First-principles data

RbHgAsCl6 (space group P312) / r2SCAN+rVV10 / mean Bader basin volume (Rb): 28.9 Å³ / mean Bader basin volume (Hg): 19.8 Å³ / mean Bader basin volume (As): 14.1 Å³ / mean Bader basin volume (Cl): 32.7 Å³